First-principles data

- CsCl-type ScMg: r²SCAN second-order elastic constant C11 68.3 GPa, second-order elastic constant C12 43.8 GPa, second-order elastic constant C44 58.6 GPa
- Ca2PdCu (P2_1/m): r²SCAN second-order elastic constant C46 0.2 GPa
- TaCoIrPt (Pmmm): r²SCAN second-order elastic constant C44 168 GPa, second-order elastic constant C55 219 GPa, second-order elastic constant C66 168 GPa
- Hf3Pd2Al4 (C2/m): r²SCAN second-order elastic constant C44 75.9 GPa, second-order elastic constant C55 59.6 GPa, second-order elastic constant C66 76.4 GPa, second-order elastic constant C15 -10.3 GPa, second-order elastic constant C25 -0.9 GPa, second-order elastic constant C35 -11.6 GPa
- Ca5TiSn4(BO3)10 (P-1): r²SCAN second-order elastic constant C44 71.5 GPa, second-order elastic constant C55 103 GPa, second-order elastic constant C66 45.1 GPa, second-order elastic constant C14 -6.4 GPa, second-order elastic constant C15 -6.4 GPa, second-order elastic constant C16 11.6 GPa
- Mo2RhPt6 (C2/m): r²SCAN second-order elastic constant C46 6.4 GPa
- Mn2CrTi3(PO4)6 (R3): r²SCAN+U second-order elastic constant C11 239 GPa, second-order elastic constant C12 105 GPa, second-order elastic constant C13 90.3 GPa, second-order elastic constant C33 202 GPa, second-order elastic constant C44 60.2 GPa, second-order elastic constant C14 -4.2 GPa
- FeTiTe3 (P21/m): r²SCAN+rVV10 second-order elastic constant C46 -5.6 GPa
- Cu2Si (Cmmm): r²SCAN second-order elastic constant C44 25.4 GPa, second-order elastic constant C55 47.6 GPa, second-order elastic constant C66 54.6 GPa
- Sr3GeSe4 (Pmm2): r²SCAN+rVV10 second-order elastic constant C11 84.1 GPa, second-order elastic constant C12 15.6 GPa, second-order elastic constant C13 40.1 GPa, second-order elastic constant C22 108 GPa, second-order elastic constant C23 14.0 GPa, second-order elastic constant C33 78.8 GPa
- Ba4PtF (Cmcm): r²SCAN second-order elastic constant C11 36.3 GPa, second-order elastic constant C12 13.7 GPa, second-order elastic constant C13 8.6 GPa, second-order elastic constant C22 22.0 GPa, second-order elastic constant C23 12.9 GPa, second-order elastic constant C33 32.3 GPa
- Ba2Mn2F11 (P3_2): r²SCAN+U second-order elastic constant C15 -1.0 GPa
- WRhPt4 (Pmmm): r²SCAN second-order elastic constant C11 466 GPa, second-order elastic constant C12 233 GPa, second-order elastic constant C13 154 GPa, second-order elastic constant C22 416 GPa, second-order elastic constant C23 223 GPa, second-order elastic constant C33 474 GPa
- YAlTeO6 (P-31c): r²SCAN second-order elastic constant C11 322 GPa, second-order elastic constant C12 128 GPa, second-order elastic constant C13 102 GPa, second-order elastic constant C33 218 GPa, second-order elastic constant C44 88.6 GPa, second-order elastic constant C15 29.8 GPa
- AlTe (P-3m1): r²SCAN+rVV10 second-order elastic constant C11 75.7 GPa, second-order elastic constant C12 19.4 GPa, second-order elastic constant C13 10.0 GPa, second-order elastic constant C33 24.5 GPa, second-order elastic constant C44 7.8 GPa, second-order elastic constant C14 -4.2 GPa
- CrNi8 (I4/mmm): r²SCAN second-order elastic constant C11 365 GPa, second-order elastic constant C12 68.7 GPa, second-order elastic constant C13 158 GPa, second-order elastic constant C33 279 GPa, second-order elastic constant C44 150 GPa, second-order elastic constant C66 63.4 GPa
- Ca2Pt4Zn3In (P-4m2): r²SCAN second-order elastic constant C11 127 GPa, second-order elastic constant C12 76.3 GPa, second-order elastic constant C13 101 GPa, second-order elastic constant C33 167 GPa, second-order elastic constant C44 23.5 GPa, second-order elastic constant C66 34.1 GPa
- CuTeSe (P2_13): r²SCAN second-order elastic constant C11 82.6 GPa, second-order elastic constant C12 51.8 GPa, second-order elastic constant C44 30.0 GPa
- creedite (Ca3Al2(SO4)(OH)2F8·2H2O): r²SCAN second-order elastic constant C11 111 GPa, second-order elastic constant C12 37.0 GPa, second-order elastic constant C13 41.3 GPa, second-order elastic constant C22 138 GPa, second-order elastic constant C23 49.9 GPa, second-order elastic constant C33 107 GPa
- ordered Cs0.5K0.5ClO4 (R-3m): r²SCAN second-order elastic constant C11 25.2 GPa, second-order elastic constant C12 12.5 GPa, second-order elastic constant C13 14.2 GPa, second-order elastic constant C33 17.4 GPa, second-order elastic constant C44 11.0 GPa, second-order elastic constant C14 3.7 GPa
- tantalum pentafluoride (C2/m): r²SCAN+rVV10 second-order elastic constant C44 17.5 GPa, second-order elastic constant C55 15.2 GPa, second-order elastic constant C66 20.2 GPa, second-order elastic constant C15 -2.9 GPa, second-order elastic constant C25 1.7 GPa, second-order elastic constant C35 -6.0 GPa
- molybdenum dibromide dioxide (Cc): r²SCAN+rVV10 second-order elastic constant C44 21.9 GPa, second-order elastic constant C55 13.5 GPa, second-order elastic constant C66 11.0 GPa, second-order elastic constant C15 -0.3 GPa, second-order elastic constant C25 -9.0 GPa, second-order elastic constant C35 -10.5 GPa
- SrAu3Sn2 (C2/m): r²SCAN second-order elastic constant C44 15.4 GPa, second-order elastic constant C15 -9.2 GPa, second-order elastic constant C35 7.7 GPa
- CuSO4·H2O (P-1): r²SCAN second-order elastic constant C11 139 GPa, second-order elastic constant C12 36.5 GPa, second-order elastic constant C13 30.1 GPa, second-order elastic constant C22 84.4 GPa, second-order elastic constant C23 21.1 GPa, second-order elastic constant C33 62.3 GPa